Computed values

r2SCAN+SOC predicts that n-type conduction in TiSn<sub>2</sub>O<sub>4</sub> (No. 135) (remark: The undoped crystal's own electrons and holes change the coefficient by 10 μV/K or more up to 10¹⁸ per cm³ at 900 K, and the second set's often at heavier doping and lower temperature too. Those values hang on the gap, and on giving electrons and holes the same relaxation time. r2SCAN usually makes a gap too narrow) has a thermopower S with 1e+18 carriers/cm³ at 900 K of -605 μV/K, a thermopower S with 1e+19 carriers/cm³ at 900 K of -561 μV/K, a thermopower S with 1e+20 carriers/cm³ at 900 K of -366 μV/K and a thermopower S with 1e+21 carriers/cm³ at 900 K of -175 μV/K.